We ran r2SCAN+SOC on TiVW₆ [P4/mmm] and found that its calculated E_gap is 0.00 eV. We ran r2SCAN+rVV10 on SrPtSb [I41md] and found that its platinum 5d occupation number per atom is 9.3, its mean energy of the filled platinum 5d states measured from the Fermi level is -3.03 eV, its antimony 5s occupation number per atom is 1.7, its mean energy of the filled antimony 5s states measured from the Fermi level is -9.70 eV, its antimony 5p occupation number per atom is 4.0 and its mean energy of the filled antimony 5p states measured from the Fermi level is -2.91 eV.